DFT results

Within r²SCAN, RhMn2Se4 in Cm is found to have a plasma frequency of 1.61 eV, a rms Fermi velocity of 2.39 ×10⁵ m/s, a resistivity times mean free path of 49.2 ×10⁻¹⁶ Ω m², a lowest plasma frequency of 1.49 eV, a highest plasma frequency of 1.71 eV and a resistivity times mean free path along best axis of 46.0 ×10⁻¹⁶ Ω m². Within HISS+SOC, ordered Ta0.5Nb0.5WCo4 in P3m1 (uniaxially strained by -4.5% along [1-100]) is found to have a density of states within about 0.4 eV of the Fermi level of 0.600 states/eV per atom. Within PBEsol0, InGa3N4 in R3m (+2.25% shear strain between [1-100] and [11-20]) is found to have a lowest optical phonon at the zone centre (negative if imaginary) of 78.50 cm⁻¹. Within r²SCAN and HSE06, BaCu2(AsO4)2 in P21/c is found to have a static dielectric constant of 10.5. Within r²SCAN+rVV10, LaMg3(110) [Fm-3m] on CdS(11-20) [P63mc] is found to have a shortest distance across of 2.42 Å and an interface dipole of -0.61 eV. In vacancy in PtIn6Ge2O9 in Fm-3m (in the growth that favours it most) was studied in r²SCAN with HSE06 band edges, where its formation energy with Fermi level in mid gap equals 2.08 eV. ordered CsK0.5Rb0.5AuP in Pm (at 2 gigapascals) was studied in SevenNet-l3i5 (machine-learned potential), where its lowest optical phonon at the zone centre (negative if imaginary) equals 45.82 cm⁻¹. Pd6NiMn in P4/mmm was studied in r²SCAN+SOC, where its orbital moments (spins along c, Mn) equals 0.006 μB, its orbital moments (spins along c, Ni) equals 0.106 μB, its orbital moments (spins along a, Mn) equals 0.007 μB and its orbital moments (spins along a, Ni) equals 0.117 μB. Within PET-MAD-S 1.6+D3(BJ) (machine-learned potential), 1T-HfSe2 (uniaxially strained by +1.6% along [1-100]) is found to have a lowest optical phonon at the zone centre (negative if imaginary) of 109.4 cm⁻¹. VGdB4 in Pbam was studied in r²SCAN, where its field gradient Vzz (Gd) equals -6.35 ×10²¹ V/m², its field gradient's asymmetry (Gd) equals 0.93, its quadrupole coupling size (Gd) equals 195 MHz, its highest NQR line (Gd) equals 111 MHz, its field gradient Vzz (V) equals 5.33 ×10²¹ V/m² and its field gradient's asymmetry (V) equals 0.89. Cr replacing Bi in Bi2SrO6 in P-31m (in equilibrium with the host's decomposition products) was studied in r²SCAN with HSE06 band edges, where its formation energy with Fermi level at valence band top (charge +1) equals 0.69 eV, its formation energy with Fermi level at valence band top (charge 0) equals 2.27 eV and its formation energy with Fermi level at valence band top (charge -1) equals 4.92 eV. Rb2GeClBr5 in I4mm (+1.6% equibiaxial strain in (001)) was studied in PBEsol+D3 (remark: doubtful), where its hole mass (harmonic mean over directions) equals 1.334 m_e. Within r²SCAN+rVV10, Hg3Tl2S2 in Cmmm is found to have a theoretical least direct gap of 0.89 eV and a theoretical band gap with spin-orbit coupling of 0.36 eV. Within r²SCAN+rVV10, NbSe3 in P21/m is found to have a rms displacement along one axis at 0 K (Nb) of 0.035 Å and a rms displacement along one axis at 0 K (Se) of 0.040 Å. BaPd4Al8 in I4/mmm was studied in r²SCAN, where its field gradient Vzz (Ba) equals 5.96 ×10²¹ V/m², its field gradient's asymmetry (Ba) equals 0.00, its quadrupole coupling size (Ba) equals 34.0 MHz, its highest NQR line (Ba) equals 17.0 MHz, its field gradient Vzz (Pd) equals -5.06 ×10²¹ V/m² and its field gradient's asymmetry (Pd) equals 0.14. Zn5Au6Sc in Cmmm was studied in r²SCAN, where its nearest neighbours (Au–Zn) equals 2.67 Å and its nearest neighbours (Sc–Au) equals 2.81 Å. Within r²SCAN, AlBaGe in P-6m2 is found to have a plasma frequency of 3.45 eV, a rms Fermi velocity of 5.34 ×10⁵ m/s, a resistivity times mean free path of 22.5 ×10⁻¹⁶ Ω m², a lowest plasma frequency of 2.47 eV, a highest plasma frequency of 3.85 eV and a resistivity times mean free path along best axis of 18.2 ×10⁻¹⁶ Ω m². FeB in I41/amd was studied in r²SCAN, where its mean Bader charge (Fe) equals 0.56 e and its mean Bader charge (B) equals -0.56 e. C10H12AgN3O6 in P-1 was studied in r²SCAN+rVV10, where its energy above hull equals 343 meV/atom, its cohesive energy equals 4.67 eV/atom and its density equals 2.07 g/cm³. PbSnO3 in R-3 (at 6 GPa) was studied in r²SCAN, where its static dielectric constant equals 13.0. Experimentally, PbSnO3 (phase not stated) at ambient pressure has a static permittivity of 12 (ceramic, 293 K, at 1 MHz, high dielectric loss). Within r²SCAN+rVV10, glassy silicon lanthanum oxide (La/(Si+La) = 0.33) (remark: a learned potential made the glass) is found to have a density of 3.910 g/cm³, a Young's modulus of 73.095 GPa, a mean coordination of the cations of 5.051, a mean bond length of 2.049 Å and a formation energy of -3.262 eV/atom. Holes in Sr3TeS2 in P-3m1 was studied in r²SCAN+SOC, where its Seebeck coefficient at 300 K (doping 1e+18 per cm³) equals 466 μV/K, its Seebeck coefficient at 300 K (doping 1e+19 per cm³) equals 272 μV/K, its Seebeck coefficient at 300 K (doping 1e+20 per cm³) equals 104 μV/K and its Seebeck coefficient at 300 K (doping 1e+21 per cm³) equals 21 μV/K. AlAgSe2O8 in C2/m (at 4 gigapascals) was studied in HSE06+BSE, where its binding energy of the lowest direct exciton equals 0.802 eV and its refractive index at 589 nm with excitons equals 1.840. Within r²SCAN+rVV10, CaB2O4(101) [Pbcn] on TeO3(11-20) [R-3c] is found to have a work of separation of 1.05 J/m², a shortest distance across of 1.63 Å and an interface dipole of -1.12 eV.